{"compound": "BaIn2Pd", "space_group": "No. 63", "method": "r²SCAN", "E above hull [meV atom⁻¹]": 0.0, "E_coh [eV per atom]": 3.42, "density of states at the Fermi level [per eV per atom]": 0.43, "bare Sommerfeld coefficient [mJ/(mol K²)]": 4.04, "density ρ [g/cm^3]": 7.19}
{"compound": "La2Ni4Sb3Zn", "space_group": "No. 115", "method": "r²SCAN", "E above hull [meV atom⁻¹]": 18, "E_coh [eV per atom]": 4.27, "density of states at the Fermi level [per eV per atom]": 0.51, "bare Sommerfeld coefficient [mJ/(mol K²)]": 12.0, "density ρ [g/cm^3]": 8.10, "DFT+SOC formation energy [eV per atom]": -0.708}
{"compound": "Au2BaZn5", "space_group": "No. 71", "method": "r²SCAN", "E above hull [meV atom⁻¹]": 84, "E_coh [eV per atom]": 2.35, "density of states at the Fermi level [per eV per atom]": 0.42, "bare Sommerfeld coefficient [mJ/(mol K²)]": 7.84, "density ρ [g/cm^3]": 8.89, "DFT+SOC formation energy [eV per atom]": -0.332}
{"compound": "IrRu2Zr3", "space_group": "No. 123", "method": "r²SCAN", "E above hull [meV atom⁻¹]": 37, "E_coh [eV per atom]": 6.90, "density of states at the Fermi level [per eV per atom]": 0.43, "bare Sommerfeld coefficient [mJ/(mol K²)]": 6.12, "density ρ [g/cm^3]": 10.58, "DFT+SOC formation energy [eV per atom]": -0.764}